| compound | symmetry | theory | remark | magnetic moment per formula unit [μB] |
|---|---|---|---|---|
| B2F2O3Sr | P2_1 | DFT-PBE | - | 0.00 |
| B2C6Cs3 | R-3m | r²SCAN+rVV10 | the magnetic order is undecided | 0.51 |
| BaCo2GeAs | I4mm | DFT (r2SCAN) | - | 0.00 |
| Ag6Au2V | C2/m | optPBE-vdW | not the ground state | 2.68 |
| Ba3CaIr2O8 | P-3m1 | MS-B86bl | another spin order may be lower | 1.74 |
| FeNiP | P-62m | DFT (LDA) | other calculations of this phase find no net moment | 1.18 |
| cubic potassium calcium trifluoride | - | DFT (r2SCAN) | - | 0.00 |
| AlB8TaZr2 | P6/mmm | DFT (r2SCAN) | - | 0.00 |
| FKO4SZn | P6_3 | DFT (r2SCAN) | - | 0.00 |
| GeHCl3 | Pnma | r²SCAN+D4 | - | 0.00 |
| MgPS4Tl | I222 | r²SCAN+rVV10 | - | 0.00 |
| Ce2BiON | I-4m2 | DFT (r2SCAN) | - | 0.00 |
| Ag2Nb4O11 | Cmm2 | DFT (r2SCAN) | - | 0.00 |
| F6In2MoNa | Fm-3m | DFT (r2SCAN) | another spin order may be lower | 3.0 |
| KAu3Si | R-3m | DFT (r2SCAN) | - | 0.00 |
| KCeCoF6 | P-31c | r²SCAN+U | - | 4.00 |
| Fe2MnSi | Fm-3m | vdW-DF-cx | other calculations of this phase find no net moment | 3.00 |
| SrP | P-62m | r²SCAN+rVV10 | - | 0.00 |
| HgMgP4 | Pc | r²SCAN+rVV10 | - | 0.00 |
| Co5In3 | Im-3m | DFT (r2SCAN) | another spin order may be lower | 6.44 |
| AgH3Li4 | R-3m | vdW-DF3-opt2 | - | 0.00 |
| AlNb2V | Fm-3m | r²SCAN+rVV10 | - | 0.00 |
| C2GaZr4 | P6_3/mmc | r²SCAN+rVV10 | - | 0.00 |
| KSmB12 | Fm-3m | DFT (r2SCAN) | 4f moments left out | 0.00 |